DFT results

When SrCd2P2 (P-3m1, #164) is calculated with r2SCAN with spin–orbit coupling, the undoped Seebeck coefficient (a, 600 K) is -606 μV/K, the undoped Seebeck coefficient (a, 900 K) is -403 μV/K, the undoped Seebeck coefficient (c, 600 K) is 333 μV/K and the undoped Seebeck coefficient (c, 900 K) is 332 μV/K. When orthorhombic ZnSb (Pbca) is calculated with r2SCAN with spin–orbit coupling (remark: The undoped crystal's own electrons and holes change the coefficient by 10 μV/K or more up to 10¹⁹ per cm³ at 600 K and up to 10¹⁹ at 900 K, and the second set's often at heavier doping and lower temperature too. Those values, of which some even have their sign reversed, hang on the gap, and on giving electrons and holes the same relaxation time. r2SCAN usually makes a gap too narrow. HSE06 gives these bands a gap of 0.57 eV), the undoped Seebeck coefficient (a, 300 K) is -142 μV/K, the undoped Seebeck coefficient (a, 600 K) is -93 μV/K, the undoped Seebeck coefficient (a, 900 K) is -78 μV/K, the undoped Seebeck coefficient (b, 300 K) is -452 μV/K, the undoped Seebeck coefficient (b, 600 K) is -292 μV/K and the undoped Seebeck coefficient (b, 900 K) is -229 μV/K. When Cu2CdGeTe3S (Cm) is calculated with r2SCAN with spin–orbit coupling (remark: The undoped crystal's own electrons and holes change the coefficient by 10 μV/K or more up to 10¹⁸ per cm³ at 300 K, up to 10¹⁹ at 600 K and up to 10²⁰ at 900 K, and the second set's often at heavier doping and lower temperature too. Those values, of which some even have their sign reversed, hang on the gap, and on giving electrons and holes the same relaxation time. r2SCAN usually makes a gap too narrow. HSE06 gives these bands a gap of 0.66 eV), the undoped Seebeck coefficient (300 K) is -68 μV/K, the undoped Seebeck coefficient (600 K) is -67 μV/K and the undoped Seebeck coefficient (900 K) is -54 μV/K. When Cd4BeTe5 (I-4, #82) is calculated with r2SCAN with spin–orbit coupling, the undoped Seebeck coefficient (a, 900 K) is -468 μV/K and the undoped Seebeck coefficient (c, 900 K) is -484 μV/K. When Ag2ZnSnTeS3 (Cm) is calculated with r2SCAN with spin–orbit coupling (remark: The undoped crystal's own electrons and holes change the coefficient by 10 μV/K or more up to 10¹⁹ per cm³ at 600 K and up to 10²⁰ at 900 K, and the second set's often at heavier doping and lower temperature too. Those values, of which some even have their sign reversed, hang on the gap, and on giving electrons and holes the same relaxation time. r2SCAN usually makes a gap too narrow. HSE06 gives these bands a gap of 0.89 eV), the undoped Seebeck coefficient (300 K) is -346 μV/K, the undoped Seebeck coefficient (600 K) is -162 μV/K and the undoped Seebeck coefficient (900 K) is -111 μV/K. We ran r2SCAN with spin–orbit coupling on In4S3 (Pnnm, #58) (remark: The undoped crystal's own electrons and holes change the coefficient by 10 μV/K or more up to 10¹⁸ per cm³ at 900 K, and the second set's often at heavier doping and lower temperature too. Those values hang on the gap, and on giving electrons and holes the same relaxation time. r2SCAN usually makes a gap too narrow. HSE06 gives these bands a gap of 1.03 eV) and found that its undoped Seebeck coefficient (a, 600 K) is -304 μV/K, its undoped Seebeck coefficient (a, 900 K) is -287 μV/K, its undoped Seebeck coefficient (b, 900 K) is -76 μV/K, its undoped Seebeck coefficient (c, 600 K) is -561 μV/K and its undoped Seebeck coefficient (c, 900 K) is -428 μV/K. We ran r2SCAN with spin–orbit coupling on InAlSb2 (P-4m2, #115) (remark: The undoped crystal's own electrons and holes change the coefficient by 10 μV/K or more up to 10¹⁸ per cm³ at 900 K, and the second set's often at heavier doping and lower temperature too. Those values hang on the gap, and on giving electrons and holes the same relaxation time. r2SCAN usually makes a gap too narrow. HSE06 gives these bands a gap of 1.02 eV) and found that its undoped Seebeck coefficient (600 K) is -324 μV/K and its undoped Seebeck coefficient (900 K) is -230 μV/K. When Zr2SeS3 (C2/m, #12) is calculated with HSE06 with spin–orbit coupling, the undoped Seebeck coefficient (best conducting, 900 K) is -84 μV/K, the undoped Seebeck coefficient (second, 600 K) is -430 μV/K, the undoped Seebeck coefficient (second, 900 K) is -374 μV/K, the undoped Seebeck coefficient (third, 600 K) is -275 μV/K and the undoped Seebeck coefficient (third, 900 K) is -156 μV/K. We ran r2SCAN with spin–orbit coupling on InAlAs2 (R3m) and found that its undoped Seebeck coefficient (a, 600 K) is -512 μV/K, its undoped Seebeck coefficient (a, 900 K) is -335 μV/K, its undoped Seebeck coefficient (c, 600 K) is -796 μV/K and its undoped Seebeck coefficient (c, 900 K) is -558 μV/K. When MgB7 (Imma) is calculated with r2SCAN with spin–orbit coupling, the undoped Seebeck coefficient (a, 900 K) is -252 μV/K, the undoped Seebeck coefficient (b, 900 K) is -473 μV/K and the undoped Seebeck coefficient (c, 900 K) is -42 μV/K. When Ag2Ga2TeSe3 (C2) is calculated with r2SCAN with spin–orbit coupling (remark: The undoped crystal's own electrons and holes change the coefficient by 10 μV/K or more up to 10¹⁸ per cm³ at 900 K, and the second set's often at heavier doping and lower temperature too. Those values hang on the gap, and on giving electrons and holes the same relaxation time. r2SCAN usually makes a gap too narrow. HSE06 gives these bands a gap of 1.29 eV), the undoped Seebeck coefficient (best conducting, 600 K) is -447 μV/K, the undoped Seebeck coefficient (best conducting, 900 K) is -338 μV/K, the undoped Seebeck coefficient (second, 600 K) is -491 μV/K, the undoped Seebeck coefficient (second, 900 K) is -343 μV/K, the undoped Seebeck coefficient (third, 600 K) is -502 μV/K and the undoped Seebeck coefficient (third, 900 K) is -343 μV/K. When AgInGa4Te8 (C2) is calculated with r2SCAN with spin–orbit coupling (remark: The undoped crystal's own electrons and holes change the coefficient by 10 μV/K or more up to 10¹⁸ per cm³ at 600 K and up to 10¹⁹ at 900 K, and the second set's often at heavier doping and lower temperature too. Those values, of which some even have their sign reversed, hang on the gap, and on giving electrons and holes the same relaxation time. r2SCAN usually makes a gap too narrow. HSE06 gives these bands a gap of 0.75 eV), the undoped Seebeck coefficient (best conducting, 300 K) is -360 μV/K, the undoped Seebeck coefficient (best conducting, 600 K) is -250 μV/K, the undoped Seebeck coefficient (best conducting, 900 K) is -195 μV/K, the undoped Seebeck coefficient (second, 300 K) is -393 μV/K, the undoped Seebeck coefficient (second, 600 K) is -260 μV/K and the undoped Seebeck coefficient (second, 900 K) is -213 μV/K. We ran r2SCAN with spin–orbit coupling on FeAsS (iron sulfarsenide) (P2_1/c, #14) (remark: The undoped crystal's own electrons and holes change the coefficient by 10 μV/K or more up to 10¹⁸ per cm³ at 600 K and up to 10²⁰ at 900 K, and the second set's often at heavier doping and lower temperature too. Those values, of which some even have their sign reversed, hang on the gap, and on giving electrons and holes the same relaxation time. r2SCAN usually makes a gap too narrow) and found that its undoped Seebeck coefficient (best conducting, 600 K) is 211 μV/K, its undoped Seebeck coefficient (best conducting, 900 K) is -186 μV/K, its undoped Seebeck coefficient (second, 600 K) is -100 μV/K, its undoped Seebeck coefficient (second, 900 K) is 89 μV/K, its undoped Seebeck coefficient (third, 600 K) is -396 μV/K and its undoped Seebeck coefficient (third, 900 K) is -309 μV/K. When Cu2InGaTe2Se2 (C2, #5) is calculated with HSE06 with spin–orbit coupling, the undoped Seebeck coefficient (best conducting, 600 K) is -362 μV/K, the undoped Seebeck coefficient (best conducting, 900 K) is -261 μV/K, the undoped Seebeck coefficient (second, 600 K) is -548 μV/K, the undoped Seebeck coefficient (second, 900 K) is -358 μV/K, the undoped Seebeck coefficient (third, 600 K) is -482 μV/K and the undoped Seebeck coefficient (third, 900 K) is -318 μV/K. When CdZn4Te4Se (Imm2) is calculated with r2SCAN with spin–orbit coupling, the undoped Seebeck coefficient (900 K) is -499 μV/K. When TlErS2 (R-3m, #166) is calculated with r2SCAN with spin–orbit coupling, the undoped Seebeck coefficient (a, 900 K) is 129 μV/K and the undoped Seebeck coefficient (c, 900 K) is 515 μV/K.